DFT results

Cu₂SeTe₃V (Cm) by PBEsol+DMFT => electronic specific heat coefficient Cel/T 14.315 mJ/(mol K²)
In₄Mg₂Y₃ (C2/m) by DFT (r2SCAN) => energy above the ground-state hull 41 meV/atom, cohesive energy 3.33 eV per atom, density of states at the Fermi energy 0.50 per eV per atom, unenhanced Sommerfeld coefficient γ 10.71 mJ/(mol K²), mass per unit volume 5.69 g/cm^3
Br₂Cl₄K₂Rh (I4/mmm) by r²SCAN+rVV10 => energy above the ground-state hull 35 meV/atom, cohesive energy 3.13 eV per atom, density of states at the Fermi energy 0.53 per eV per atom, unenhanced Sommerfeld coefficient γ 11.16 mJ/(mol K²), mass per unit volume 3.44 g/cm^3
NbIrSi (P21/m) by DFT (r2SCAN) => energy above the ground-state hull 50 meV/atom, cohesive energy 6.96 eV per atom, density of states at the Fermi energy 0.40 per eV per atom, unenhanced Sommerfeld coefficient γ 2.79 mJ/(mol K²), mass per unit volume 11.68 g/cm^3, formation energy per atom including spin-orbit coupling -0.875 eV per atom
eta-N₃Ta₂ by DFT (r2SCAN) => energy above the ground-state hull 55 meV/atom, cohesive energy 7.29 eV per atom, density of states at the Fermi energy 0.26 per eV per atom, unenhanced Sommerfeld coefficient γ 3.05 mJ/(mol K²), mass per unit volume 13.49 g/cm^3, formation energy per atom including spin-orbit coupling -1.228 eV per atom
BaCuZnP2 (C2/m) by DFT (r2SCAN) => energy above the ground-state hull 94 meV/atom, cohesive energy 3.49 eV per atom, density of states at the Fermi energy 0.30 per eV per atom, unenhanced Sommerfeld coefficient γ 3.50 mJ/(mol K²), mass per unit volume 5.01 g/cm^3
AgAuHf (I4mm) by DFT (r2SCAN) => energy above the ground-state hull 75 meV/atom, cohesive energy 4.53 eV per atom, density of states at the Fermi energy 0.29 per eV per atom, unenhanced Sommerfeld coefficient γ 2.04 mJ/(mol K²), mass per unit volume 14.58 g/cm^3, formation energy per atom including spin-orbit coupling -0.334 eV per atom
IrNi₂Si₄ (R3̄m) by PBEsol+DMFT => electronic specific heat coefficient Cel/T 4.900 mJ/(mol K²)